Simulation summary

r2SCAN meta-GGA gives SrCaSc2O5 (space group P21/m) an energy of formation of -3.52 eV per atom.

r2SCAN meta-GGA predicts that tetragonal Ag9InAl2 (space group P4/mmm) has an energy of formation of -0.03 eV per atom.

r²SCANh gives tetragonal ThOSe (thorium oxide selenide) (space group P4/nmm) an energy of formation of -3.28 eV per atom.

r2SCAN meta-GGA predicts that orthorhombic MgCdNi4Ga2 (space group Cmmm) has an energy of formation of -0.20 eV per atom.

r²SCAN+rVV10 gives monoclinic Ba2SrMg2P4 (space group C2/m) an energy of formation of -1.18 eV per atom.

r²SCAN+rVV10 gives rhombohedral Li3Sc5Te8 (space group R-3m) an energy of formation of -1.37 eV per atom.

r2SCAN meta-GGA predicts that hexagonal TiZnIn (space group P63/mmc) has an energy of formation of -0.17 eV per atom.

r²SCAN+rVV10 predicts that monoclinic LaAgI4 (space group C2/m) has an energy of formation of -1.20 eV per atom.

r2SCAN meta-GGA gives tetragonal Sc5PtAl4 (space group P4/mmm) an energy of formation of -0.65 eV per atom.

r²SCAN+rVV10 gives orthorhombic PdAs2S4 (space group Pca21) an energy of formation of -0.25 eV per atom.

SevenNet-0 (machine-learned potential) gives cubic ZnO (zinc monoxide) (space group Pm-3m) an energy of formation of -0.76 eV per atom. Experiment gives ZnO (zincite, P63mc) a formation enthalpy of -348.28 kJ/mol (298 K).

r2SCAN meta-GGA gives trigonal Ta6C5 (space group P3112) an energy of formation of -0.72 eV per atom.

r2SCAN meta-GGA gives Pd3C (space group R-3c) an energy of formation of 0.14 eV per atom.

r2SCAN meta-GGA gives orthorhombic Ba2Zn3Ga5 (space group Ibam) an energy of formation of -0.42 eV per atom.

r²SCAN+U predicts that NiAl3O5 (space group Pmmm) has an energy of formation of -2.73 eV per atom.

DFT-LDA predicts that tetragonal LaB4 (lanthanum tetraboride) (space group P4/mbm) has an energy of formation of -0.59 eV per atom.